DFT results

CsYS4 (P4/nbm); r²SCAN+rVV10; unit cell volume: 302.8 Å³; number of formula units Z: 2; volume per atom: 25.23 Å³
SrTlPb2 (P4/mmm); PBEsol; unit cell volume (4 atoms): 119.4 Å³
Lu16Ti15TeO56 (R-3m); r2SCAN; conventional cell volume (hexagonal axes): 3036 Å³; number of atoms in the cell: 264; volume per atom: 11.50 Å³
KLaHfBiO6 (F-43m); MACE-MPA-0 (machine-learned potential); cell volume: 607.9 Å³; number of atoms in the cell: 40
BaSr4Ca (Amm2); r2SCAN; volume of the unit cell (12 atoms): 671.2 Å³
LaPdZnGe2 (I-4m2); r2SCAN; volume of the conventional unit cell: 193.4 Å³; number of formula units Z: 2; volume per atom: 19.34 Å³
TiTa (R-3m); EAM (force field); volume of the unit cell (hexagonal axes): 106.4 Å³; number of atoms in the cell: 6; volume per atom: 17.74 Å³
Nd4Cu5O11 (C2/m); r²SCAN+U; cell volume (Z = 2): 528.8 Å³
In4HfO8 (C2/m); HSE06; unit-cell volume: 380.4 Å³; number of formula units Z: 2
ZrNbC2 (I4_1/amd); r2SCAN; unit cell volume: 193.3 Å³; number of atoms in the cell: 16
tricopper diborate (I-4); r²SCAN+U+rVV10; unit cell volume (44 atoms): 457.6 Å³
HfRuRhGa (F-43m); HSEsol; cell volume V: 235.8 Å³; number of formula units Z: 4
Cd5S3Se2 (R3m); MACE-MPA-0 (machine-learned potential); volume of the conventional unit cell (hexagonal axes): 834.6 Å³; number of formula units Z: 3
thortveitite-type copper diarsenate; r²SCAN+U; conventional cell volume (22 atoms): 257.2 Å³
AlGa3Se2S2 (Pm); r²SCAN+D3(BJ); cell volume (8 atoms): 185.4 Å³
Na3SbS4 (I-43m); PBEsol; unit cell volume (16 atoms): 360.3 Å³